Simulation summary

Calculations on rhombohedral Zn2GaSbO6 (space group R3, no. 146) (at a temperature of 300 K) with DFT-r2SCAN yield a κ_lat of 7.0 W/(m K), a κL (isotopically pure) of 7.0 W/(m K), a lattice thermal conductivity of a polycrystal with 100 nm grains of 4.3 W/(m K), a phonon thermal diffusivity of 2.3 mm²/s, an isochoric volumetric heat capacity of 3.04 MJ/(m³ K) and a heat-capacity-weighted anharmonic phonon linewidth as a percentage of frequency of 2.4.

Calculations on stannite Ag2CdSnS4 (at a temperature of 300 K) with r2SCAN+rVV10 yield a κ_lat of 0.56 W/(m K), a κL (isotopically pure) of 0.57 W/(m K), a lattice thermal conductivity of a polycrystal with 100 nm grains of 0.52 W/(m K), a phonon thermal diffusivity of 0.35 mm²/s, an isochoric volumetric heat capacity of 1.59 MJ/(m³ K) and a heat-capacity-weighted anharmonic phonon linewidth as a percentage of frequency of 6.4.

With DFT-r2SCAN, we obtain for triclinic ordered Hf0.875Zr0.125O2 (space group P-1, no. 2) (at a temperature of 300 K) a κ_lat (a axis) of 9.7 W/(m K), a κL,b of 10 W/(m K) and a lattice thermal conductivity along the c axis of 9.1 W/(m K).

Calculations on monoclinic GeIrS (space group P21/c, no. 14) (at a temperature of 600 K) with DFT-r2SCAN yield a κ_lat of 10 W/(m K), a κL (isotopically pure) of 10 W/(m K), a lattice thermal conductivity of a polycrystal with 100 nm grains of 6.1 W/(m K), a phonon thermal diffusivity of 4.2 mm²/s, an isochoric volumetric heat capacity of 2.41 MJ/(m³ K) and a heat-capacity-weighted anharmonic phonon linewidth as a percentage of frequency of 0.78.

Calculations on orthorhombic Er2SiO4S (space group Cmce, no. 64) (at a temperature of 300 K) with DFT-r2SCAN yield a κ_lat (a axis) of 3.5 W/(m K), a κL,b of 3.0 W/(m K) and a lattice thermal conductivity along the c axis of 3.8 W/(m K).

With DFT-r2SCAN, we obtain for Ba5V3O12F (space group P63/m) (at 300 K) a κ_lat of 1.2 W/(m K), a κL (isotopically pure) of 1.2 W/(m K), a lattice thermal conductivity of a polycrystal with 100 nm grains of 0.96 W/(m K), a phonon thermal diffusivity of 0.64 mm²/s, an isochoric volumetric heat capacity of 1.85 MJ/(m³ K) and a heat-capacity-weighted anharmonic phonon linewidth as a percentage of frequency of 5.6.

With DFT-r2SCAN, we obtain for trigonal Ba3Ga2Ge4O14 (space group P321, no. 150) (at a temperature of 600 K) a κ_lat (a axis) of 2.0 W/(m K), a κL,b of 2.0 W/(m K) and a lattice thermal conductivity along the c axis of 2.6 W/(m K).

With DFT-r2SCAN, we obtain for tetragonal SnGeMoO6 (space group P42nm, no. 102) (at a temperature of 300 K) a κ_lat (a axis) of 11 W/(m K), a κL,b of 11 W/(m K) and a lattice thermal conductivity along the c axis of 11 W/(m K).

With r2SCAN+rVV10, we obtain for tetragonal ordered Mg0.5Cd0.5Te (space group P-4m2, no. 115) (at a temperature of 300 K) a κ_lat of 5.3 W/(m K), a κL (isotopically pure) of 5.4 W/(m K), a lattice thermal conductivity of a polycrystal with 100 nm grains of 2.7 W/(m K), a phonon thermal diffusivity of 4.5 mm²/s, an isochoric volumetric heat capacity of 1.17 MJ/(m³ K) and a heat-capacity-weighted anharmonic phonon linewidth as a percentage of frequency of 1.3.

With DFT-r2SCAN, we obtain for orthorhombic Cu3VTe2Se2 (space group Cmm2, no. 35) (at a temperature of 600 K) a κ_lat (a axis) of 2.9 W/(m K), a κL,b of 2.7 W/(m K) and a lattice thermal conductivity along the c axis of 2.6 W/(m K).

Calculations on tetragonal Zr2Si (dizirconium silicide) (space group I4/mcm, no. 140) (at a temperature of 600 K) with DFT-r2SCAN (remark: metallic, and in good metals electrons carry most of the heat; by r2SCAN, their part is 36 W/(m K) at 300 K; the lattice part leaves out scattering by electrons, so may be too high) yield a κ_lat of 16 W/(m K), a κL (isotopically pure) of 17 W/(m K), a lattice thermal conductivity of a polycrystal with 100 nm grains of 8.9 W/(m K), a phonon thermal diffusivity of 7.8 mm²/s, an isochoric volumetric heat capacity of 2.08 MJ/(m³ K) and a heat-capacity-weighted anharmonic phonon linewidth as a percentage of frequency of 1.1.

With DFT-r2SCAN, we obtain for monoclinic SrPb2O2Se (space group P21/m, no. 11) (at a temperature of 300 K) a κ_lat of 1.3 W/(m K), a κL (isotopically pure) of 1.3 W/(m K), a lattice thermal conductivity of a polycrystal with 100 nm grains of 1.1 W/(m K), a phonon thermal diffusivity of 0.81 mm²/s, an isochoric volumetric heat capacity of 1.60 MJ/(m³ K) and a heat-capacity-weighted anharmonic phonon linewidth as a percentage of frequency of 2.9.